DFT results

DFT (PBEsol) gives L1₁-ordered CuPt (+4.5% uniaxial strain parallel to [0001]) (remark: without LO-TO splitting) a highest-frequency Γ mode without LO–TO splitting of 208 cm⁻¹.